Formula & Symmetry & System & Theory & Remark & Result \\
\hline
triclinic Ra2B2O5 & P-1 & - & DFT-r2SCAN & - & mean electron mass 0.44 m_e \\
tetragonal AlVO4 & I-4 & - & DFT-r2SCAN & - & distance to the next valence band 0.00 eV \\
rhombohedral Ba2AlNbS6 & R-3m & - & DFT-r2SCAN & - & mean Bader charge (Ba) 1.56 e; mean Bader charge (Al) 2.39 e; mean Bader charge (Nb) 2.07 e; mean Bader charge (S) -1.26 e \\
P-1 In4Sn3O12(001) on Pnma SrCaGe(001) & - & - & r2SCAN+rVV10 & - & work of separation 2.20 J/m²; shortest distance across 2.19 Å \\
orthorhombic Nb12Sn3Ge & Pmmm & - & DFT-r2SCAN & - & field gradient Vzz (Ge) -2.28 ×10²¹ V/m²; field gradient's asymmetry (Ge) 0.26; quadrupole coupling size (Ge) 10.8 MHz; highest NQR line (Ge) 1.79 MHz \\
spinel MnCr2S4 & Fd-3m & - & r2SCANh & - & calculated least direct gap 2.35 eV \\
Ti4SnPN2 & P-6m2 & - & DFT-r2SCAN & - & states at the Fermi level per eV per atom of its element (Ti 3d) 0.90; states at the Fermi level per eV per atom of its element (Sn 5s) 0.040; states at the Fermi level per eV per atom of its element (Sn 5p) 0.20; states at the Fermi level per eV per atom of its element (P 3p) 0.098; states at the Fermi level per eV per atom of its element (N 2p) 0.057 \\
orthorhombic Y2RhPtSi4 & Amm2 & - & DFT-r2SCAN & - & states at the Fermi level per eV per atom of its element (Y 4d) 0.45; states at the Fermi level per eV per atom of its element (Rh 4d) 0.28; states at the Fermi level per eV per atom of its element (Pt 5d) 0.16; states at the Fermi level per eV per atom of its element (Si 3p) 0.21 \\
tetragonal Na7O2I3 & I4/mmm & - & DFT-r2SCAN & - & distance to the next valence band 0.00 eV \\
I41/amd ScVO4(100) on I41/amd LuVO4(100) & - & - & r2SCAN+rVV10 with HSE06 band edges & - & valence offset (film less substrate) 0.154 eV; conduction offset (film less substrate) -0.128 eV \\
C17H19Co & P21 & - & r2SCAN+rVV10 & - & field gradient Vzz (Co) 12.4 ×10²¹ V/m²; field gradient's asymmetry (Co) 0.33; quadrupole coupling size (Co) 126 MHz; highest NQR line (Co) 26.6 MHz \\
Sb(0001) on Y2Si2O7(110) (thortveitite structure) & - & - & r2SCAN+rVV10 & - & spacing 2.73 Å \\
rhombohedral Zn2In2O5 & R3m & (11-20) face, terminated by Zn2In2O5 over Zn2In2O5, from the bulk band edges & DFT-r2SCAN & - & surface ionization energy 6.05 eV \\
cubic Ba2GdNpO6 & Fm-3m & - & DFT-r2SCAN & - & energy above hull 0.0 meV/atom; cohesive energy 6.34 eV/atom; density 7.51 g/cm³ \\
triclinic C16H11ITe & P1 & - & DD-r2SCANH & - & calculated band gap 1.75 eV \\
rutile SnO2 & P4_2/mnm & interstitial phosphorus diffusion, triply positive & DFT-HSE06 & At the lowest form or the saddle a carrier is only weakly bound, and spreads over much of the supercell & migration barrier (along [0 0 1]) 1.85 eV \\
Nb6VRu & I4/mmm & - & DFT-r2SCAN & - & elastic constant (C11) 255 GPa; elastic constant (C12) 162 GPa; elastic constant (C13) 134 GPa; elastic constant (C33) 303 GPa; elastic constant (C44) 49.4 GPa; elastic constant (C66) 88.4 GPa \\
SrMgCdBr6 & P-31c & - & r2SCAN+rVV10 shifted to the HSE06 gap & - & refractive index at long wavelengths 1.85; electronic permittivity 3.41; refractive index at 589 nm 1.89; birefringence at long wavelengths 0.016; birefringence at 589 nm 0.018; Abbe number 31 \\
TaNbCTe2 & P3m1 & - & r2SCAN+rVV10 & - & calculated band gap 0.00 eV \\
monoclinic Ga2TiS5 & P2_1/m & - & PET-MAD, harmonic, on a structure that the potential relaxed and DFT didn't & - & lowest optical phonon at Γ (negative if imaginary) by a learned potential 6 cm⁻¹; highest phonon at Γ without the LO shift by a learned potential 434 cm⁻¹; lowest phonon among the waves that double the cell (negative if imaginary) by a learned potential -12 cm⁻¹; most imaginary phonon (negative, or 0 if there is none) by a learned potential -12 cm⁻¹; top of the phonon spectrum by a learned potential 434 cm⁻¹ \\
tetragonal Sn5BiSb4 & I4/mmm & - & r2SCAN+rVV10 & - & shear modulus 30.9 GPa; Young's modulus 79.0 GPa; Poisson ratio 0.28; density 7.40 g/cm³; hydrostatic bulk modulus 59.4 GPa; universal anisotropy index 1.9 \\
orthorhombic RhPt14Sb & Cmmm & - & DFT-r2SCAN & - & absorption of a small sphere in water (400 to 700 nm) 13 μm²/μm³; absorption of a small sphere in water (700 to 1350 nm) 2.2 μm²/μm³ \\
Nb5Te & Cmmm & - & DFT-r2SCAN & elastically unstable & density 8.86 g/cm³ \\
trigonal MgGeSe2 & P-3m1 & - & optB88-vdW & - & mean electron mass 0.14 m_e \\